Calculated properties

| Crystal | Symmetry | Case | Method | Remark | Result |
|---|---|---|---|---|---|
| non-crystalline Ge33Sb33Se34 (at.%) | - | - | r2SCAN with HSE06's shift | a learned potential made the glass | refractive index n at λ = 1550 nm 4.425 |
| PtRh3Mo4 | Fmm2 | - | r2SCAN meta-GGA | - | λ_ep 0.446; conduction-electron mean free path at 300 K 7.412 nm |
| Pt7Ni4Cr | P-1 | - | r2SCAN meta-GGA | - | ⟨q_Bader⟩(Cr) 1.15 e; ⟨q_Bader⟩(Ni) 0.41 e; ⟨q_Bader⟩(Pt) -0.40 e |
| TaScO4 | P2_1/c | calculated at 600 K | r2SCAN meta-GGA | - | cubic force at classical thermal amplitudes (% of harmonic) 20; 100 × τ_4ph⁻¹/τ_total⁻¹ for heat-carrying modes 15; 100 × κ_C/(κ_P + κ_C) 17 |
| Ru3CaB2 | P6/mmm | - | DFT (PBEsol) | - | frequency of the lowest Γ-point optical mode (negative values denote imaginary frequencies) -111.2 1/cm |
| Au6Sc5Y | Immm | - | r2SCAN meta-GGA | - | ΔH_f -0.9 eV atom⁻¹ |
| PuK2RbF6 | P2_1/c | - | r2SCAN meta-GGA | - | separation of the two highest valence bands in the VBM spin channel 0.00 eV |
| InRbP | C2/m | - | MACE-MPA-0 (machine-learned potential) | - | bulk modulus 24 GPa |
| In2Cu2Co | P3m1 | lattice parameters set to CoAu2In2 values | PBEsol+DMFT | - | highest long-lived on-site d-electron moment in the paramagnetic (PM) phase 0.855 Bohr magnetons; max. instantaneous d moment 1.567 Bohr magnetons; quasiparticle mass renormalization 2.020 |
| NiSb(10-11)/Sr2In2O5(100) interface | - | - | r2SCAN+rVV10 | - | minimum distance across the interface d_min 1.82 Å; interface dipole -0.13 eV |
| LaIr5Al2 | I4/mmm | on the lattice of LaPt5Al2 | HSE06 hybrid DFT | - | frequency of the lowest Γ-point optical mode (negative values denote imaginary frequencies) -31.12 1/cm |
| Rb3AsTeSeS2(110) surface | P2_1/c | - | r2SCAN meta-GGA | - | E_surf 0.2 J/m^2 |